Simulation summary

LaZrAsO [P4/nmm, tetragonal]; r2SCAN meta-GGA; hull distance 144 meV per atom; energy of cohesion 6.07 eV atom⁻¹; N(E<sub>F</sub>) 0.51 per eV per atom; bare linear specific-heat coefficient γ<sub>b</sub> 4.80 mJ/(mol K²); ρ<sub>calc</sub> 6.28 g/cm^3
Y<sub>2</sub>Au<sub>5</sub>Al<sub>3</sub> [Cmc2<sub>1</sub>, orthorhombic]; r2SCAN meta-GGA; hull distance 59 meV per atom; energy of cohesion 4.32 eV atom⁻¹; N(E<sub>F</sub>) 0.41 per eV per atom; bare linear specific-heat coefficient γ<sub>b</sub> 9.6 mJ/(mol K²); ρ<sub>calc</sub> 10.76 g/cm^3; DFT+SOC formation energy -0.735 eV atom⁻¹
La<sub>8</sub>Ir<sub>3</sub> [R-3, rhombohedral]; r2SCAN meta-GGA; hull distance 65 meV per atom; energy of cohesion 5.32 eV atom⁻¹; N(E<sub>F</sub>) 1.06 per eV per atom; bare linear specific-heat coefficient γ<sub>b</sub> 27.4 mJ/(mol K²); ρ<sub>calc</sub> 7.68 g/cm^3; DFT+SOC formation energy -0.500 eV atom⁻¹
Nb<sub>2</sub>V<sub>3</sub>Rh [P6<sub>3</sub>/mmc, hexagonal]; r2SCAN meta-GGA; hull distance 0.0 meV per atom; energy of cohesion 5.64 eV atom⁻¹; N(E<sub>F</sub>) 0.93 per eV per atom; bare linear specific-heat coefficient γ<sub>b</sub> 13.20 mJ/(mol K²); ρ<sub>calc</sub> 8.08 g/cm^3
La<sub>3</sub>Rh<sub>2</sub>Al<sub>4</sub> [C2/m, monoclinic]; r2SCAN meta-GGA; hull distance 79 meV per atom; energy of cohesion 4.80 eV atom⁻¹; N(E<sub>F</sub>) 0.67 per eV per atom; bare linear specific-heat coefficient γ<sub>b</sub> 14.22 mJ/(mol K²); ρ<sub>calc</sub> 5.89 g/cm^3
Sr<sub>3</sub>In<sub>2</sub>Bi<sub>4</sub> [C2/c, monoclinic]; r²SCAN+rVV10; hull distance 43 meV per atom; energy of cohesion 3.08 eV atom⁻¹; N(E<sub>F</sub>) 0.006 per eV per atom; bare linear specific-heat coefficient γ<sub>b</sub> 0.135 mJ/(mol K²); ρ<sub>calc</sub> 6.73 g/cm^3; DFT+SOC formation energy -0.698 eV atom⁻¹
Y<sub>2</sub>HfGe<sub>2</sub> [P4/mbm, tetragonal]; r2SCAN meta-GGA; hull distance 118 meV per atom; energy of cohesion 5.28 eV atom⁻¹; N(E<sub>F</sub>) 0.61 per eV per atom; bare linear specific-heat coefficient γ<sub>b</sub> 7.20 mJ/(mol K²); ρ<sub>calc</sub> 7.36 g/cm^3; DFT+SOC formation energy -0.807 eV atom⁻¹
Zr3InN [Cmcm]; r2SCAN meta-GGA; hull distance 0.0 meV per atom; energy of cohesion 5.91 eV atom⁻¹; N(E<sub>F</sub>) 0.48 per eV per atom; bare linear specific-heat coefficient γ<sub>b</sub> 5.65 mJ/(mol K²); ρ<sub>calc</sub> 7.21 g/cm^3
La<sub>2</sub>Mg<sub>15</sub>Zn<sub>2</sub> [R-3m, rhombohedral]; r2SCAN meta-GGA; hull distance 55 meV per atom; energy of cohesion 1.99 eV atom⁻¹; N(E<sub>F</sub>) 0.41 per eV per atom; bare linear specific-heat coefficient γ<sub>b</sub> 18.2 mJ/(mol K²); ρ<sub>calc</sub> 2.85 g/cm^3
Rh<sub>3</sub>PdGe<sub>2</sub> [Pmc2<sub>1</sub>, orthorhombic]; r2SCAN meta-GGA; hull distance 8 meV per atom; energy of cohesion 5.18 eV atom⁻¹; N(E<sub>F</sub>) 0.61 per eV per atom; bare linear specific-heat coefficient γ<sub>b</sub> 8.64 mJ/(mol K²); ρ<sub>calc</sub> 10.92 g/cm^3
WFe14Si [Cmmm]; r2SCAN meta-GGA; hull distance 57 meV per atom; energy of cohesion 4.88 eV atom⁻¹; N(E<sub>F</sub>) 0.58 per eV per atom; bare linear specific-heat coefficient γ<sub>b</sub> 22.1 mJ/(mol K²); ρ<sub>calc</sub> 8.71 g/cm^3; DFT+SOC formation energy -0.009 eV atom⁻¹
ScZnAl [P6<sub>3</sub>/mmc, hexagonal]; r2SCAN meta-GGA; hull distance 16 meV per atom; energy of cohesion 3.50 eV atom⁻¹; N(E<sub>F</sub>) 0.56 per eV per atom; bare linear specific-heat coefficient γ<sub>b</sub> 3.99 mJ/(mol K²); ρ<sub>calc</sub> 4.30 g/cm^3
BaAu2SnBi [P21/m]; r²SCAN+rVV10; hull distance 0.0 meV per atom; energy of cohesion 3.80 eV atom⁻¹; N(E<sub>F</sub>) 0.34 per eV per atom; bare linear specific-heat coefficient γ<sub>b</sub> 3.95 mJ/(mol K²); ρ<sub>calc</sub> 10.51 g/cm^3; DFT+SOC formation energy -0.620 eV atom⁻¹
La5Ir2Ag [I4/mcm]; r2SCAN meta-GGA; hull distance 14 meV per atom; energy of cohesion 5.17 eV atom⁻¹; N(E<sub>F</sub>) 1.03 per eV per atom; bare linear specific-heat coefficient γ<sub>b</sub> 19.44 mJ/(mol K²); ρ<sub>calc</sub> 8.52 g/cm^3; DFT+SOC formation energy -0.566 eV atom⁻¹
Zr<sub>4</sub>Al<sub>2</sub>S [C2/m, monoclinic]; r2SCAN meta-GGA; hull distance 41 meV per atom; energy of cohesion 5.53 eV atom⁻¹; N(E<sub>F</sub>) 0.63 per eV per atom; bare linear specific-heat coefficient γ<sub>b</sub> 10.36 mJ/(mol K²); ρ<sub>calc</sub> 5.34 g/cm^3
Hf<sub>4</sub>NiGe [I422, tetragonal]; r2SCAN meta-GGA; hull distance 54 meV per atom; energy of cohesion 6.13 eV atom⁻¹; N(E<sub>F</sub>) 1.21 per eV per atom; bare linear specific-heat coefficient γ<sub>b</sub> 17.10 mJ/(mol K²); ρ<sub>calc</sub> 12.59 g/cm^3; DFT+SOC formation energy -0.476 eV atom⁻¹
Rh3In4 [R-3m]; r2SCAN meta-GGA; hull distance 5 meV per atom; energy of cohesion 4.19 eV atom⁻¹; N(E<sub>F</sub>) 0.47 per eV per atom; bare linear specific-heat coefficient γ<sub>b</sub> 7.77 mJ/(mol K²); ρ<sub>calc</sub> 9.95 g/cm^3
LaPt<sub>4</sub>P<sub>6</sub> [C2/c, monoclinic]; r2SCAN meta-GGA; hull distance 44 meV per atom; energy of cohesion 5.22 eV atom⁻¹; N(E<sub>F</sub>) 0.32 per eV per atom; bare linear specific-heat coefficient γ<sub>b</sub> 8.4 mJ/(mol K²); ρ<sub>calc</sub> 9.55 g/cm^3; DFT+SOC formation energy -0.937 eV atom⁻¹
CrAu<sub>8</sub>Al<sub>2</sub> [C2/m, monoclinic]; r2SCAN meta-GGA; hull distance 27 meV per atom; energy of cohesion 3.65 eV atom⁻¹; N(E<sub>F</sub>) 0.29 per eV per atom; bare linear specific-heat coefficient γ<sub>b</sub> 7.6 mJ/(mol K²); ρ<sub>calc</sub> 15.11 g/cm^3; DFT+SOC formation energy -0.203 eV atom⁻¹
Y<sub>7</sub>SiS<sub>5</sub> [Cmcm, orthorhombic]; r2SCAN meta-GGA; hull distance 22 meV per atom; energy of cohesion 5.62 eV atom⁻¹; N(E<sub>F</sub>) 0.49 per eV per atom; bare linear specific-heat coefficient γ<sub>b</sub> 14.9 mJ/(mol K²); ρ<sub>calc</sub> 4.62 g/cm^3
K<sub>2</sub>Ce<sub>2</sub>PuSe<sub>6</sub> [C2/m, monoclinic]; r²SCAN+rVV10; hull distance 38 meV per atom; energy of cohesion 4.66 eV atom⁻¹; N(E<sub>F</sub>) 1.27 per eV per atom; bare linear specific-heat coefficient γ<sub>b</sub> 33.0 mJ/(mol K²); ρ<sub>calc</sub> 4.96 g/cm^3; DFT+SOC formation energy -1.889 eV atom⁻¹
VMnB<sub>3</sub> [Cmcm, orthorhombic]; r2SCAN meta-GGA; hull distance 0.0 meV per atom; energy of cohesion 5.97 eV atom⁻¹; N(E<sub>F</sub>) 0.33 per eV per atom; bare linear specific-heat coefficient γ<sub>b</sub> 3.90 mJ/(mol K²); ρ<sub>calc</sub> 5.73 g/cm^3
CoIr2 [I4/mmm]; r2SCAN meta-GGA; hull distance 49 meV per atom; energy of cohesion 6.28 eV atom⁻¹; N(E<sub>F</sub>) 0.98 per eV per atom; bare linear specific-heat coefficient γ<sub>b</sub> 6.93 mJ/(mol K²); ρ<sub>calc</sub> 18.59 g/cm^3; DFT+SOC formation energy 0.040 eV atom⁻¹
La<sub>2</sub>Ga<sub>3</sub>Al<sub>3</sub> [Pm, monoclinic]; r2SCAN meta-GGA; hull distance 47 meV per atom; energy of cohesion 3.97 eV atom⁻¹; N(E<sub>F</sub>) 0.30 per eV per atom; bare linear specific-heat coefficient γ<sub>b</sub> 5.60 mJ/(mol K²); ρ<sub>calc</sub> 5.36 g/cm^3
Mg2Zn15Ga2 [R-3m]; r2SCAN meta-GGA; hull distance 39 meV per atom; energy of cohesion 1.66 eV atom⁻¹; N(E<sub>F</sub>) 0.25 per eV per atom; bare linear specific-heat coefficient γ<sub>b</sub> 11.4 mJ/(mol K²); ρ<sub>calc</sub> 6.58 g/cm^3
MnPd8Sn2 [Immm]; r2SCAN meta-GGA; hull distance 46 meV per atom; energy of cohesion 4.31 eV atom⁻¹; N(E<sub>F</sub>) 0.33 per eV per atom; bare linear specific-heat coefficient γ<sub>b</sub> 8.6 mJ/(mol K²); ρ<sub>calc</sub> 10.54 g/cm^3; DFT+SOC formation energy -0.436 eV atom⁻¹
La<sub>8</sub>AsSe<sub>4</sub>S<sub>3</sub> [R-3m, rhombohedral]; r²SCAN+rVV10; hull distance 4 meV per atom; energy of cohesion 5.86 eV atom⁻¹; N(E<sub>F</sub>) 0.50 per eV per atom; bare linear specific-heat coefficient γ<sub>b</sub> 18.9 mJ/(mol K²); ρ<sub>calc</sub> 6.09 g/cm^3
Sc<sub>3</sub>PtAg<sub>2</sub> [P4/mmm, tetragonal]; r2SCAN meta-GGA; hull distance 44 meV per atom; energy of cohesion 4.54 eV atom⁻¹; N(E<sub>F</sub>) 0.65 per eV per atom; bare linear specific-heat coefficient γ<sub>b</sub> 9.18 mJ/(mol K²); ρ<sub>calc</sub> 7.89 g/cm^3; DFT+SOC formation energy -0.622 eV atom⁻¹
ScTiAl<sub>6</sub> [P-6m2, hexagonal]; r2SCAN meta-GGA; hull distance 80 meV per atom; energy of cohesion 4.16 eV atom⁻¹; N(E<sub>F</sub>) 0.37 per eV per atom; bare linear specific-heat coefficient γ<sub>b</sub> 6.96 mJ/(mol K²); ρ<sub>calc</sub> 3.24 g/cm^3
Mg<sub>3</sub>Ag<sub>4</sub>In [R-3m, rhombohedral]; r2SCAN meta-GGA; hull distance 0.0 meV per atom; energy of cohesion 2.56 eV atom⁻¹; N(E<sub>F</sub>) 0.24 per eV per atom; bare linear specific-heat coefficient γ<sub>b</sub> 4.48 mJ/(mol K²); ρ<sub>calc</sub> 6.99 g/cm^3
CaAu2P4 [Fddd]; r2SCAN meta-GGA; hull distance 75 meV per atom; energy of cohesion 3.65 eV atom⁻¹; N(E<sub>F</sub>) 0.03 per eV per atom; bare linear specific-heat coefficient γ<sub>b</sub> 0.42 mJ/(mol K²); ρ<sub>calc</sub> 6.13 g/cm^3; DFT+SOC formation energy -0.441 eV atom⁻¹
SrPtSb [P63/mmc]; r²SCAN+rVV10; hull distance 10 meV per atom; energy of cohesion 4.68 eV atom⁻¹; N(E<sub>F</sub>) 0.53 per eV per atom; bare linear specific-heat coefficient γ<sub>b</sub> 3.75 mJ/(mol K²); ρ<sub>calc</sub> 8.41 g/cm^3; DFT+SOC formation energy -1.030 eV atom⁻¹